Computed values

r2SCAN with spin–orbit coupling run on orthorhombic strontium stannate in Pnma, mobile holes (h⁺) finished: highest power factor over relaxation time (300 K) = 18 ×10¹⁰ W/(m K² s), highest power factor over relaxation time (600 K) = 36 ×10¹⁰ W/(m K² s), highest power factor over relaxation time (900 K) = 41 ×10¹⁰ W/(m K² s)
r2SCAN meta-GGA run on hexagonal Sn3NbLa in P6_3/mmc finished: interband ε2 (0.5 eV) = 21, interband ε2 (0.75 eV) = 22, interband ε2 (1 eV) = 30, interband ε2 (1.25 eV) = 22, interband ε2 (1.5 eV) = 30, interband ε2 (2 eV) = 24
r2SCAN meta-GGA run on monoclinic In5Mn2Zr4 in P2/m finished: shear modulus = 52.5 GPa, Young's modulus = 131 GPa, Poisson ratio = 0.25, density = 7.48 g/cm³, hydrostatic bulk modulus = 86.7 GPa, universal anisotropy index = 0.33
r2SCAN+rVV10 run on trigonal Rh2Mg3Sb4 in P-3m1 finished: formation energy = -0.51 eV per atom
r2SCAN meta-GGA run on CsDyMo2O8 in P2/c finished: mean phonon frequency (Cs) = 55 cm-1, mean phonon frequency (Dy) = 129 cm-1, mean phonon frequency (Mo) = 285 cm-1, mean phonon frequency (O) = 439 cm-1
HISS run on hexagonal Mo2HfN3 (10-10) surface in P6_322, 8.7 Å thick layer finished: calculated band gap = 0.00 eV
r2SCAN+rVV10 run on Zr2TiTe6 in C2/m finished: absorption of a small sphere in water (400 to 700 nm) = 17 μm²/μm³, absorption of a small sphere in water (700 to 1350 nm) = 5.4 μm²/μm³
DFT-LDA run on orthorhombic VNbTa in Imma finished: density of states within about 0.4 eV of the Fermi level = 1.036 states/eV per atom, energy of mixing from TaV2 and TaNb2 in the Fd-3m structure = 27.67 meV/atom
r2SCAN meta-GGA run on Cu2Au5Al in Pbam finished: elastic constant (C11) = 219 GPa, elastic constant (C12) = 105 GPa, elastic constant (C13) = 136 GPa, elastic constant (C22) = 203 GPa, elastic constant (C23) = 140 GPa, elastic constant (C33) = 184 GPa
r2SCAN+rVV10 shifted to the HSE06 gap run on tetragonal Ca6N2Te3 in I4/mmm finished: refractive index at long wavelengths = 2.39, electronic permittivity = 5.73, refractive index at 589 nm = 2.65, birefringence at long wavelengths = 0.084, birefringence at 589 nm = 0.234, onset of direct absorption at 1 per μm = 2.17 eV
the study of adsorption in HSE06+D4 (starting from r2SCAN's structures) run on rhombohedral Hg2Ta3Ti4B12 (0001) surface in R-3m finished: adsorption energy of O by HSE06+D4 = 2.42 eV
r2SCAN meta-GGA run on CdSb2 in I4122, (211) surface finished: surface energy = 0.37 J/m²
r2SCAN meta-GGA run on Ba4Nb2O9 in P-3m1 finished: formation energy = -3.12 eV per atom
r2SCAN+rVV10 run on tetragonal TiLi2Rb2S4 in P4_2/mcm finished: field gradient Vzz (S) = 1.19 ×10²¹ V/m², field gradient's asymmetry (S) = 0.06, quadrupole coupling size (S) = 2.00 MHz, highest NQR line (S) = 1.00 MHz
r2SCAN+rVV10 run on orthorhombic Sn9CuIrK4 in Fmm2 finished: calculated least direct gap = 0.67 eV
r2SCAN+rVV10 run on monoclinic Ag2TlICl2 in P2_1/m finished: mean Bader charge (Tl) = 0.74 e, mean Bader charge (Ag) = 0.41 e, mean Bader charge (I) = -0.28 e, mean Bader charge (Cl) = -0.64 e
r2SCAN meta-GGA run on orthorhombic Ir4NiMn3 in Pmmm finished: formation energy = -0.34 eV per atom
r2SCAN meta-GGA run on tetragonal Ru2AcSi2 in I4/mmm finished: mean interband ε2 from 800 to 2500 nm = 18
r2SCAN+rVV10 run on CsAgNpS3 in Cmcm, at 300 K finished: frequency below which heat is carried in 100 nm grains (50%) = 50 cm-1, frequency below which heat is carried in 100 nm grains (90%) = 108 cm-1
r2SCAN+rVV10 run on monoclinic C14H12CoF2O6 in P2_1/c finished: volume = 9.7 Å³ per atom
r2SCAN meta-GGA run on tetragonal TaTiB4 in I-4m2 finished: colour CIELAB (L*) = 77, colour CIELAB (a*) = 5, colour CIELAB (b*) = 9, colour CIELAB (C*) = 10
r2SCAN meta-GGA run on orthorhombic RuFeP in Pnma finished: shear modulus = 106 GPa, Young's modulus = 272 GPa, Poisson ratio = 0.29, density = 8.82 g/cm³, hydrostatic bulk modulus = 213 GPa, universal anisotropy index = 0.06
r2SCAN meta-GGA run on Sc3RuGa3Si2 in P-62m finished: bulk modulus = 115 GPa
r2SCAN meta-GGA run on Cu2Au2Sn in P4/mbm finished: states at the Fermi level per eV per atom of its element (Cu 3d) = 0.093, states at the Fermi level per eV per atom of its element (Au 5d) = 0.065, states at the Fermi level per eV per atom of its element (Sn 5s) = 0.10, states at the Fermi level per eV per atom of its element (Sn 5p) = 0.42
r2SCAN meta-GGA run on trigonal Sc2SbI2 (0001) surface in P-3m1 finished: surface energy = 0.03 J/m²
HSE06 hybrid DFT run on tetragonal AlScBa3O6 in I4mm finished: density = 5.557 g/cm³, mean distance to the nearest neighbour = 2.166 Å
HSE06 with spin-orbit coupling run on Cu2ZnSiTe2S2 in C2 finished: excess of the least direct gap over the band gap by HSE06 with spin-orbit coupling = 0.01 eV, narrowing of HSE06's band gap by spin-orbit coupling = 0.13 eV
r2SCAN meta-GGA run on monoclinic Nb2Ta4C5 in C2/m finished: shear modulus = 179 GPa, Young's modulus = 440 GPa
r2SCAN+U run on layered perovskite potassium tetrafluoromanganate(II) finished: nearest neighbours (Mn–F) = 2.09 Å, nearest neighbours (K–F) = 2.57 Å
r2SCAN meta-GGA run on tetragonal CuMgSrSi2 in I-4m2 finished: mean Bader basin volume (Sr) = 18.3 Å³, mean Bader basin volume (Mg) = 6.3 Å³, mean Bader basin volume (Cu) = 18.5 Å³, mean Bader basin volume (Si) = 27.6 Å³
r2SCAN meta-GGA run on rhombohedral Zn2CuPd4Y in R-3m finished: mean Bader charge (Y) = 1.74 e, mean Bader charge (Pd) = -0.66 e, mean Bader charge (Cu) = 0.22 e, mean Bader charge (Zn) = 0.34 e
PBEsol+DMFT at 600 K run on Co2P2O7 in P21/c finished: magnetic ions' share of the states at the poorer edge of the gap by DMFT, taken as 0 if there is no gap or a wide band sets it = 83 %